- SnBe₂SiP₄ in I4̄: strained cells' levels (r²SCAN, without spin-orbit coupling) electrons' deformation potential 1.5 eV